Calculated properties

MnBeSe2 [#115]
functional: PBEsol
remark: doubtful: the cell and its end members may not have kept one structure
ΔE_mix vs. F-43m BeSe and F-43m MnSe: 29.14 meV atom⁻¹